AsGa4NPSb [C2] by DFT (PBEsol) -> cell volume (Z = 2) 314.3 Å³, volume per atom 19.64 Å³
CrF6Nb [P-1] by r2SCAN+U -> cell volume 115.6 Å³, number of atoms in the cell 8, volume per atom 14.45 Å³
BrCaNSr [R-3m] by PET-MAD-S 1.6+D3(BJ) (machine-learned potential) -> cell volume (hexagonal axes, Z = 6) 529.2 Å³
IrO5PtSr2 [P4/mmm] by DFT (r2SCAN) -> cell volume (9 atoms) 122.8 Å³, volume per atom 13.64 Å³
CdMg2Sc [I4/mmm] by PET-OMat-S (machine-learned potential) -> cell volume (16 atoms) 353.8 Å³
GeC3 [P-4m2] by DFT (PBE) -> cell volume (Z = 1) 34.83 Å³, volume per atom 8.708 Å³
NaNdSe2 [R-3m] by GAM -> cell volume (hexagonal axes) 359.0 Å³, number of formula units Z 3, volume per atom 29.92 Å³
C5Cr4Ti [R-3m] by DFT (r2SCAN) -> cell volume (hexagonal axes, 30 atoms) 272.0 Å³, volume per atom 9.066 Å³
gold (Au) [Cmcm] by BEEF-vdW -> cell volume 74.87 Å³, number of atoms in the cell 4, volume per atom 18.72 Å³
Ba2F2Fe2OS2 [I4/mmm] by DFT (PBEsol) -> cell volume 312.5 Å³, number of atoms in the cell 18, volume per atom 17.36 Å³
AuPO4 [C2/c] by DFT-LDA -> cell volume 323.1 Å³, number of formula units Z 4
O24P6Sn2TiV3 [P1] by r2SCAN+U -> cell volume 472.3 Å³, number of atoms in the cell 36
AsB2Sb [R3m] by DFT (r2SCAN) -> cell volume (hexagonal axes, 24 atoms) 381.6 Å³
GaNiZr [P-62m] by DFT (r2SCAN) -> cell volume 139.9 Å³, number of atoms in the cell 9
C2Hf3Si2Ti [P3m1] by DFT (PBEsol) -> cell volume 116.2 Å³, number of formula units Z 1
Li2Na2PbSb2 [R-3m] by hybrid DFT (HSE06) -> cell volume (hexagonal axes, 21 atoms) 539.9 Å³
AsB2N [P-4m2] by DFT-LDA -> cell volume (4 atoms) 37.07 Å³
CsF6GeNa [P312] by PBE0 -> cell volume 173.5 Å³, number of atoms in the cell 9
Cu2P2U [P-3m1] by DFT (r2SCAN) -> cell volume 84.38 Å³, number of formula units Z 1
H7Na3Pd [R-3m] by DFT (r2SCAN) -> cell volume (hexagonal axes) 366.3 Å³, number of formula units Z 3
Mg2O6WZn [R3] by DFT (r2SCAN) -> cell volume (hexagonal axes) 319.2 Å³, number of formula units Z 3
cubic perovskite cesium calcium chloride by BLYP -> cell volume 170.9 Å³, number of atoms in the cell 5, volume per atom 34.19 Å³
Pd3MoSe5 [R3] by SOGGA -> cell volume (hexagonal axes) 483.6 Å³, number of atoms in the cell 27, volume per atom 17.91 Å³
H12K3LiO20S4 [P1] by r2SCAN+rVV10 -> cell volume 451.6 Å³, number of formula units Z 1, volume per atom 11.29 Å³
NaScSe2 [R-3m] by DFT (PBE) -> cell volume (hexagonal axes, 12 atoms) 281.1 Å³, volume per atom 23.42 Å³
calcium nitride bromide (Ca2NBr) [R-3m] by rev-vdW-DF2 -> cell volume (hexagonal axes) 240.9 Å³, number of formula units Z 3
B1 magnesium telluride by PW91 -> cell volume (8 atoms) 216.9 Å³, volume per atom 27.11 Å³
O6V2Y [C2/m] by SevenNet-0 (machine-learned potential) (remark: doubtful: it relaxed to a cell whose proportions differ from the given one's by over 8%) -> cell volume (18 atoms) 280.9 Å³
TaTi [P4/mmm] by DFT (PBE) -> cell volume 35.89 Å³, number of atoms in the cell 2
ordered Sn0.5Ge0.5Se [P4/mmm] by PET-OMAD-S (machine-learned potential) -> cell volume 95.74 Å³, number of atoms in the cell 4
O9Ru3Sr [P21/m] by DFT (r2SCAN) -> cell volume 316.9 Å³, number of formula units Z 2
Be2MgTe3 [Cc] by vdW-DF3-opt2 -> cell volume 617.8 Å³, number of formula units Z 4